DFT results

According to BLYP, BaSrCdF6 (Imm2) has a volume of the unit cell of 313.7 Å³ and a number of atoms in the cell of 18.
At the r2SCAN+rVV10 level, PbS (C2/m) shows a unit cell volume (64 atoms) of 2209 Å³.
According to GFN1-xTB (tight binding), SiGe3 (P-4m2) has a cell volume of 94.89 Å³ and a number of formula units Z of 1.
According to r2SCAN+rVV10, NaTlSbBr6 (P312) has a unit cell volume (Z = 1) of 303.5 Å³.
According to r2SCAN+U, Sr2LuMn2FeO9 (Pnma) has a cell volume of 672.6 Å³, a number of atoms in the cell of 60 and a volume per atom of 11.21 Å³.
At the DFT-r2SCAN level, RbInAs2O7 (P-1) shows a unit-cell volume (Z = 4) of 695.2 Å³ and a volume per atom of 15.80 Å³.
At the r2SCAN+rVV10 level, KSeH (P21/m) shows a conventional cell volume of 149.2 Å³ and a number of atoms in the cell of 6.
According to r2SCAN+U+rVV10, BaNi3Co2O10 (C2/m) has a volume of the unit cell of 415.7 Å³ and a number of atoms in the cell of 32.
At the PET-OMat-S+D3(BJ) (machine-learned potential) level, CsF (F-43m) shows a unit cell volume (8 atoms) of 286.2 Å³.
At the DFT (LDA) level, rock-salt LiCl (Fm-3m) shows a cell volume V of 123.2 Å³ and a number of atoms in the cell of 8.
According to DFT-PBE, ErFe2SiC (Cmcm) has a unit cell volume (Z = 4) of 258.6 Å³.
According to DFT-HSE06, Cd2AlNO2 (Cmc21) has a cell volume of 334.2 Å³ and a number of formula units Z of 4.
According to DFT-PBEsol, B20 MnSi has a unit cell volume of 89.41 Å³ and a number of atoms in the cell of 8.
At the MACE-MPA-0 (machine-learned potential) level, Al6N5Sb (Cm) shows a unit cell volume of 328.5 Å³ and a number of formula units Z of 2.
According to DFT-r2SCAN, body-centered cubic Au has a cell volume V of 35.33 Å³ and a number of atoms in the cell of 2.
According to DFT-PBE, Cs (Im-3m) has a conventional cell volume (2 atoms) of 234.2 Å³ and a volume per atom of 117.1 Å³.